Calculated properties

| Compound | Space group | Method | Principal EFG component Vzz at the Ta site [×10²¹ V/m²] | EFG asymmetry parameter η at the Ta site | Absolute value of the nuclear quadrupole coupling constant of tantalum [MHz] | Highest Ta NQR frequency [MHz] | Principal EFG component Vzz at the Nb site [×10²¹ V/m²] | EFG asymmetry parameter η at the Nb site |
|---|---|---|---|---|---|---|---|---|
| ordered HfTa0.5Nb0.5C2 | P2/m | DFT (r2SCAN) | -5.29 | 0.14 | 406 | 86.8 | -2.30 | 0.03 |